First-principles data

Formula	Symmetry	System	Theory	Remark	Result
CsCl-type CoAl	-	-	vdW-DF3-opt2	-	volume per atom 11.4 Å3/atom
ScHfIn2	Cmmm	-	r²SCAN	-	volume per atom 21.7 Å3/atom
TlAlPAs	R3m, No. 160	-	rev-vdW-DF2	-	wavenumber of the lowest-lying optical phonon at the Brillouin zone centre (negative if imaginary) 27.39 cm⁻¹
chalcopyrite ZnSiAs$_{2}$	I$\bar{4}$2d, No. 122	-	r2SCAN's bands fitted to HSE06's (with spin-orbit coupling)	-	energy gap E$_{g}$ of the band structure used, at the HSE06+SOC level 1.68 eV
Rb4TlCl5	I4/m	-	r2SCAN+rVV10	-	shortest Tl–Cl bond length 3.22 Å; shortest Rb–Cl bond length 3.24 Å
TbMg(100) [Pm$\bar{3}$m] contact to Li$_{2}$O(111) [Fm$\bar{3}$m]	-	-	r2SCAN+rVV10 with HSE06 band edges	this method failed a lab check: a barrier's change between two metals on one substrate; 4f levels left out	φ$_{Bn}$ 2.15 eV; φ$_{Bp}$ 4.52 eV
Y$_{7}$PdBr$_{12}$	R$\bar{3}$, No. 148	-	r2SCAN+rVV10	-	volume per atom 30.4 Å3/atom
LuNi$_{4}$	P3$_{1}$12, No. 151	-	r²SCAN	the magnetic order is undecided	magnetization M 0.23 μB/atom
ZrTe$_{4}$	P4/mcc, No. 124	-	r²SCAN	-	shear elastic modulus 23 GPa; modulus of elasticity 54 GPa
AuAsTe	Pca2$_{1}$, No. 29	conduction-band electrons	HSE06 + SOC	-	maximum power factor per unit relaxation time (PF/τ) for Seebeck magnitudes ≥ 100 μV/K at room temperature 6.2 ×10¹⁰ W/(m K² s); maximum power factor per unit relaxation time (PF/τ) for Seebeck magnitudes ≥ 100 μV/K at 600 K 29 ×10¹⁰ W/(m K² s)
CrAl$_{8}$	I4/mmm, No. 139	(001)-oriented surface, 3.9 Å thin film	HSE06	doubtful	DOS within ~0.2 eV of E$_{F}$ 0.483 states/eV per atom; spin polarization ratio near the Fermi energy -11.06 %
Ca$_{3}$Fe$_{2}$Ni$_{4}$	C2/m, No. 12	-	r²SCAN	-	D(E$_{F}$) 0.61 per eV per atom